| crystal | symmetry | system | functional | remark | result |
|---|---|---|---|---|---|
| (11-1)-oriented B20Th3Y5 surface | P1, No. 1 | - | DFT-r2SCAN | - | surface energy σ 1.61 J/m² |
| Mg4RuPtGe2 | P-6m2 | - | DFT-r2SCAN | - | volume per atom 17.6 Å^3/atom |
| (0001)-oriented AsCV2 surface | P63/mmc, No. 194 | - | DFT-r2SCAN | - | work function Φ 5.46 eV |
| Ti5Co4In | P4/mmm | - | DFT-r2SCAN | - | unscreened plasma frequency 3.06 eV; Fermi velocity vF (rms) 3.09 ×10⁵ m/s; interconnect figure of merit ρλ 17.8 ×10⁻¹⁶ Ω m²; minimum plasma frequency 2.33 eV; max. plasma freq. 3.37 eV; ρλ product along the best axis 14.4 ×10⁻¹⁶ Ω m² |
| O12Y4Zr3 | P-1, No. 2 | migration of the O vacancy, ion charge: -2, path: the easiest that leads in all three directions | r²SCAN on a learned potential's paths | - | 3D migration barrier 1.12 eV |
| FePd5V2 | I4/mmm, No. 139 | - | HSEsol | doubtful: the run may have ended in a false, metastable or unconverged electronic or spin state | net spin moment 0.52 Bohr magnetons per atom |
| MgO8PbS2 | C2/m, No. 12 | - | r²SCAN + SOC | - | spin splitting of the valence band 0.00 meV; valence-band spin-splitting strength αv 0.00 eV Å; spin-orbit-induced spin splitting in the conduction band 0.00 meV; spin-splitting strength α in the conduction band 0.00 eV Å |
| BeCu2Se4Si | I-42m, No. 121 | substitutional Ni on the Cu site | r²SCAN with HSE06 band edges | further charges may be stable | transition level ε(0/1-) measured from the VBM 1.47 eV; transition level ε(0/1-) measured down from the CBM 0.23 eV |
| IrRhSi2Sr2 | P-4m2, No. 115 | - | r²SCAN+rVV10 | - | shear modulus of elasticity 35.7 GPa; Young's modulus (Y) 83.9 GPa; ν 0.18; crystallographic density Dx 6.02 g/cm³; bulk modulus under hydrostatic loading 27.6 GPa; universal elastic anisotropy index 3.9 |
| Cmcm ZrSi(010) on R-3m Bi(0001) | - | - | r²SCAN+rVV10 | - | work of separation 0.824 J/m²; shortest interfacial contact distance 2.98 angstrom; contact potential difference 0.424 eV |
| MoO3 | Pc, No. 7 | - | r²SCAN+rVV10 | - | valence-band separation Ev1 − Ev2 0.03 eV |
| O6PtSr2Zn | C2/m, No. 12 | - | DFT-r2SCAN | - | average Sr Bader charge 1.64 e; average Zn Bader charge 1.45 e; average Pt Bader charge 1.92 e; average O Bader charge -1.11 e |
| I3NaO8 | P-4, No. 81 | - | DFT-r2SCAN | - | largest linear electro-optic coefficient 18.6 pm/V; largest EO figure of merit n³r 129 pm/V; largest n³r divided by the dielectric constant along the field 8.46 pm/V |
| Ca2RhZn | Amm2 | - | DFT-r2SCAN | - | EFG Vzz (Rh) 1.80 ×10²¹ V/m²; EFG asymmetry (Rh) 0.54; EFG Vzz (Zn) -6.18 ×10²¹ V/m²; EFG asymmetry (Zn) 0.80; absolute value of the nuclear quadrupole coupling constant of zinc 18.2 MHz; highest ν_NQR(Zn) 4.99 MHz |
| ordered TaW0.5Mo1.5 | Amm2, No. 38 | - | the Boltzmann equation for a metal (on r²SCAN's electron-phonon coupling, with PBEsol's spin-orbit correction) | - | electron λ_mfp(300 K) 23.8 nm; resistivity due to phonon scattering at 300 K, calculated with the r2SCAN functional and any correction for spin-orbit interaction 4.68 micro-ohm cm; line resistivity at 8 nm linewidth and 300 K (square cross-section, r2SCAN with any spin-orbit coupling correction) 14.7 micro-ohm cm; Drude momentum relaxation time of electrons at 300 K in r2SCAN, with any spin-orbit coupling correction included 26.1 fs; ρ_max/ρ_min over directions (r2SCAN, SOC-corrected where applicable) 1.44; ρph(300 K) along the best-conducting direction (r2SCAN, SOC-corrected where applicable) 4.13 micro-ohm cm |
| Ba3NaO6Ta | R-3c, No. 167 | substitutional K on the Ba site | r²SCAN with HSE06 band edges | - | FWHM at 300 K of the luminescence from electron capture by a centre of charge 0 0.67 eV |
| Al3CaGe2Mg2Pt | Amm2, No. 38 | - | DFT-r2SCAN | - | average volume of calcium atoms by Bader partitioning 12.8 Å^3; average volume of magnesium atoms by Bader partitioning 6.4 Å^3; average volume of platinum atoms by Bader partitioning 39.6 Å^3; average volume of aluminum atoms by Bader partitioning 9.9 Å^3; average volume of germanium atoms by Bader partitioning 35.1 Å^3 |
| ordered Mg0.4Zn0.2Cd0.4S0.4Te0.6 | Cm, No. 8 | - | MACE-MPA-0 (machine-learned potential) | - | B0 39 GPa |
| SSbSc4SeTe | P2/m, No. 10 | - | BEEF-vdW | - | theoretical band gap 0.00 eV |
| ordered K0.5Na0.5NbO3 | P4mm, No. 99 | 1 + 1 superlattice | DFT-HSE06 | doubtful: two programs disagree under PBEsol | onset of the high-absorption region (α ≥ 10/μm) 4.172 eV |
| RbClO4 | Pnma | - | a fit to the RPA's screening (on r²SCAN's bands) | - | screening parameter 1.42 Å⁻¹ |
| Al2Cu5Fe | P4/mmm, No. 123 | - | DFT-r2SCAN | - | local magnetic moment on Fe 2.67 μB |
| Ba3MoN3 | P63/m, No. 176 | - | DFT-r2SCAN | - | B0 39 GPa |
| AgTaF6 | P-31c | electrons | r²SCAN + SOC | The electrons are so heavy that they may hop rather than move in bands, which the calculation assumes | S at carrier concentration 1e+18 cm⁻³ and T = 300 K -740 μV/K; S at carrier concentration 1e+19 cm⁻³ and T = 300 K -542 μV/K; S at carrier concentration 1e+20 cm⁻³ and T = 300 K -344 μV/K; S at carrier concentration 1e+21 cm⁻³ and T = 300 K -149 μV/K |